Computed values

r²SCAN+rVV10 gives Ti2ZnN MAX phase a total spin moment of 0.00 μB per formula unit.

DFT-r2SCAN gives β-Al2TiO5 [Cmcm, No. 63] a total spin moment of 0.00 μB per formula unit.

DFT-r2SCAN predicts that RaBaNi2O6 [P-6m2] has a total spin moment of 0.00 μB per formula unit.

r²SCAN+rVV10 predicts that Hg3In2Te6 [C2, No. 5] has a total spin moment of 0.00 μB per formula unit.

DFT-r2SCAN predicts that Hf2ZrS6 [P-31m, No. 162] has a total spin moment of 0.00 μB per formula unit.

r²SCAN+rVV10 predicts that ZrSnSiO6 [Cm, No. 8] has a total spin moment of 0.00 μB per formula unit.

DFT-r2SCAN gives Gd2In [P6_3/mmc, No. 194] a total spin moment of 15.34 μB per formula unit.

DFT-PBEsol gives CuSiO3 [Imm2, No. 44] (remark: another spin order may be lower) a total spin moment of 0.88 μB per formula unit.

r²SCAN+rVV10 gives BaPbOI2 [C2/m, No. 12] a total spin moment of 0.00 μB per formula unit.

r²SCAN+U+rVV10 gives Be3Cr2F12 [R-3, No. 148] a total spin moment of 3.00 μB per formula unit.

DFT-r2SCAN predicts that Ca2PtInO6 [P21/c] has a total spin moment of 0.89 μB per formula unit.

r²SCAN+rVV10 gives Ga2SeS2 [Imm2, No. 44] a total spin moment of 0.00 μB per formula unit.

DFT-r2SCAN gives KGeCl3 [P2_1/m, No. 11] a total spin moment of 0.00 μB per formula unit.

DFT-PBEsol gives Li2CrFeO4 [I-4m2] (remark: other calculations of this phase find no net moment) a total spin moment of 7.07 μB per formula unit.

DFT (LDA) gives Pd2CoNi [C2/m] (remark: another spin order may be lower) a total spin moment of 3.16 μB per formula unit.

r²SCAN+rVV10 gives AgC2Sb [P1, No. 1] a total spin moment of 0.00 μB per formula unit.